When conduction-band electrons in K3Cu3As2 (#166) is calculated with r2SCAN+SOC, the Seebeck coefficient at 300 K (doping 1e+18 per cm³) is -533 μV/K, the Seebeck coefficient at 300 K (doping 1e+19 per cm³) is -337 μV/K, the Seebeck coefficient at 300 K (doping 1e+20 per cm³) is -156 μV/K and the Seebeck coefficient at 300 K (doping 1e+21 per cm³) is -48 μV/K. We ran r2SCAN+SOC on holes in CsNa2BO3 (Pmmn) and found that its Seebeck coefficient at 300 K (doping 1e+18 per cm³) is 731 μV/K, its Seebeck coefficient at 300 K (doping 1e+19 per cm³) is 533 μV/K, its Seebeck coefficient at 300 K (doping 1e+20 per cm³) is 337 μV/K and its Seebeck coefficient at 300 K (doping 1e+21 per cm³) is 160 μV/K. When holes in LaInTe2 (#38) is calculated with r2SCAN+SOC (remark: The undoped crystal's own electrons and holes change the coefficient by 10 μV/K or more up to 10¹⁹ per cm³ at 600 K and up to 10²⁰ at 900 K, and the second set's often at heavier doping and lower temperature too. Those values, of which some even have their sign reversed, hang on the gap, and on giving electrons and holes the same relaxation time. r2SCAN usually makes a gap too narrow. HSE06 gives these bands a gap of 0.41 eV), the Seebeck coefficient at 300 K (doping 1e+18 per cm³) is 431 μV/K, the Seebeck coefficient at 300 K (doping 1e+19 per cm³) is 244 μV/K, the Seebeck coefficient at 300 K (doping 1e+20 per cm³) is 80 μV/K and the Seebeck coefficient at 300 K (doping 1e+21 per cm³) is 33 μV/K. When holes in Ba2Hf3O8 (C2/m) is calculated with HSE06+SOC, the Seebeck coefficient at 300 K (doping 1e+18 per cm³) is 761 μV/K, the Seebeck coefficient at 300 K (doping 1e+19 per cm³) is 563 μV/K, the Seebeck coefficient at 300 K (doping 1e+20 per cm³) is 365 μV/K and the Seebeck coefficient at 300 K (doping 1e+21 per cm³) is 172 μV/K. We ran HSE06+SOC on holes in HgSnS (Cmcm) and found that its Seebeck coefficient at 300 K (doping 1e+18 per cm³) is -16 μV/K, its Seebeck coefficient at 300 K (doping 1e+19 per cm³) is -16 μV/K, its Seebeck coefficient at 300 K (doping 1e+20 per cm³) is -6 μV/K and its Seebeck coefficient at 300 K (doping 1e+21 per cm³) is 14 μV/K. We ran r2SCAN+SOC on holes in SrZrSe3 (#62) (remark: The undoped crystal's own electrons and holes change the coefficient by 10 μV/K or more up to 10¹⁸ per cm³ at 600 K and up to 10¹⁹ at 900 K, and the second set's often at heavier doping and lower temperature too. Those values hang on the gap, and on giving electrons and holes the same relaxation time. r2SCAN usually makes a gap too narrow. HSE06 gives these bands a gap of 0.69 eV) and found that its Seebeck coefficient at 300 K (doping 1e+18 per cm³) is 397 μV/K, its Seebeck coefficient at 300 K (doping 1e+19 per cm³) is 208 μV/K, its Seebeck coefficient at 300 K (doping 1e+20 per cm³) is 72 μV/K and its Seebeck coefficient at 300 K (doping 1e+21 per cm³) is 26 μV/K. When conduction-band electrons in Sr3Ag2Sc2O5S2 (#139) is calculated with HSE06+SOC, the Seebeck coefficient at 300 K (doping 1e+18 per cm³) is -407 μV/K, the Seebeck coefficient at 300 K (doping 1e+19 per cm³) is -217 μV/K and the Seebeck coefficient at 300 K (doping 1e+20 per cm³) is -75 μV/K. When holes in GaAl3Sb4 (P-43m) is calculated with r2SCAN+SOC (remark: The undoped crystal's own electrons and holes change the coefficient by 10 μV/K or more up to 10¹⁸ per cm³ at 900 K, and the second set's often at heavier doping and lower temperature too. Those values hang on the gap, and on giving electrons and holes the same relaxation time. r2SCAN usually makes a gap too narrow. HSE06 gives these bands a gap of 0.90 eV), the Seebeck coefficient at 300 K (doping 1e+18 per cm³) is 423 μV/K, the Seebeck coefficient at 300 K (doping 1e+19 per cm³) is 231 μV/K, the Seebeck coefficient at 300 K (doping 1e+20 per cm³) is 84 μV/K and the Seebeck coefficient at 300 K (doping 1e+21 per cm³) is 26 μV/K. We ran r2SCAN+SOC on conduction-band electrons in Al17O21N3 (#1) and found that its Seebeck coefficient at 300 K (doping 1e+18 per cm³) is -373 μV/K, its Seebeck coefficient at 300 K (doping 1e+19 per cm³) is -185 μV/K and its Seebeck coefficient at 300 K (doping 1e+20 per cm³) is -55 μV/K. We ran r2SCAN+SOC on holes in La2GeWO8 (#82) (remark: The holes are so heavy that they may hop rather than move in bands, which the calculation assumes) and found that its Seebeck coefficient at 300 K (doping 1e+18 per cm³) is 780 μV/K, its Seebeck coefficient at 300 K (doping 1e+19 per cm³) is 581 μV/K, its Seebeck coefficient at 300 K (doping 1e+20 per cm³) is 383 μV/K and its Seebeck coefficient at 300 K (doping 1e+21 per cm³) is 188 μV/K. We ran r2SCAN+SOC on conduction-band electrons in La2AgGaS5 (#36) and found that its Seebeck coefficient at 300 K (doping 1e+18 per cm³) is -532 μV/K, its Seebeck coefficient at 300 K (doping 1e+19 per cm³) is -336 μV/K, its Seebeck coefficient at 300 K (doping 1e+20 per cm³) is -150 μV/K and its Seebeck coefficient at 300 K (doping 1e+21 per cm³) is -25 μV/K. When holes in GeTa2O6 (#9) is calculated with r2SCAN+SOC, the Seebeck coefficient at 300 K (doping 1e+18 per cm³) is 650 μV/K, the Seebeck coefficient at 300 K (doping 1e+19 per cm³) is 451 μV/K, the Seebeck coefficient at 300 K (doping 1e+20 per cm³) is 255 μV/K and the Seebeck coefficient at 300 K (doping 1e+21 per cm³) is 78 μV/K.